DFT results

Pt5Ba (P6/mmm) | HSE | volume of the unit cell 115.3 Å³ | number of atoms in the cell 6
Li3NaSiS4 (Aea2) | r2SCANh | volume of the unit cell 746.3 Å³ | number of formula units Z 4
Heusler MnRu2Si (Fm-3m) | PET-OMATPES (a learned potential that was trained on r2SCAN), at its own relaxed structure and not DFT's | volume of the unit cell 203.8 Å³ | number of formula units Z 4
PdNiGe2 (Pmn21) | GGA-PBE | volume of the unit cell 122.0 Å³ | number of formula units Z 2
In7AlP8 (F-43m) | r²SCAN | volume of the unit cell (64 atoms) 1603 Å³
hcp hafnium (P63/mmc) | optB88-vdW | volume of the unit cell 44.12 Å³ | number of atoms in the cell 2
NbTa (I41/amd) | GGA-PBEsol | volume of the unit cell 140.8 Å³ | number of atoms in the cell 8
trivanadium silicide (Fm-3m) | MACE-MPA-0 (machine-learned potential) | volume of the unit cell 206.4 Å³ | number of formula units Z 4
Sr2Cu2OSeF2 (P4mm) | r²SCAN | volume of the unit cell 127.7 Å³ | number of atoms in the cell 8
ZnCdNa2P2 (P-6m2) | HSE | volume of the unit cell 130.6 Å³ | number of formula units Z 1 | volume per atom 21.77 Å³
WMoGe2Si2 (P4mm) | GGA-PBE | volume of the unit cell 87.08 Å³ | number of formula units Z 1
SnGaRbTe4 (Ama2) | r2SCAN+rVV10 | volume of the unit cell 1085 Å³ | number of atoms in the cell 28 | volume per atom 38.76 Å³